CaAl2Si2-type BaCd₂As₂ (P3̄m1, No. 164), temperature: 600
functional: self-consistent phonons (a learned potential corrected by r2SCAN+rVV10, on DFT's structure as the potential relaxed it when warm)
static frequency of the softest supercell mode at 600 K from SCPH with an r2SCAN-corrected MLIP: 20 1/cm
lowest static phonon frequency among unit-cell-doubling modes at 600 K from SCPH using an r²SCAN-corrected interatomic potential: 33 1/cm
static frequency of the lowest Γ-point optical phonon at 600 K from SCPH with an r2SCAN-corrected potential: 56 1/cm
anharmonicity score σ^A at 600 K from SCPH using an r2SCAN+rVV10-corrected MLIP: 0.35
F_vib(600 K, SCPH, r2SCAN-corrected MLIP): -215.1 meV per atom
vibrational entropy at 600 K by SCPH in a potential corrected to r2SCAN: 299.0 J/(mol K)